Computed values

NdCoAsO in #129 by r²SCAN -> R(450 nm) 32 %, R(550 nm) 35 %, R(633 nm) 39 %, R(650 nm) 40 %
MgNiIrZn in #216 by r²SCAN -> R(450 nm) 57 %, R(550 nm) 59 %, R(633 nm) 62 %, R(650 nm) 63 %
ScPt2Au in #119 by r²SCAN -> R(450 nm) 53 %, R(550 nm) 52 %, R(633 nm) 48 %, R(650 nm) 49 %
La5Pd5Au2 in #12 by r²SCAN -> R(450 nm) 41 %, R(550 nm) 46 %, R(633 nm) 49 %, R(650 nm) 50 %
La6Zn5Al in #65 by r²SCAN -> R(450 nm) 63 %, R(550 nm) 62 %, R(633 nm) 59 %, R(650 nm) 59 %
Tb2Pd2In in #127 by r²SCAN -> R(450 nm) 48 %, R(550 nm) 47 %, R(633 nm) 51 %, R(650 nm) 52 %
Ta2Pt9Cu in #123 by r²SCAN -> R(450 nm) 58 %, R(550 nm) 61 %, R(633 nm) 58 %, R(650 nm) 58 %
Ba2Pt4CuAs3 in P-4m2 by r²SCAN -> R(450 nm) 39 %, R(550 nm) 47 %, R(633 nm) 46 %, R(650 nm) 46 %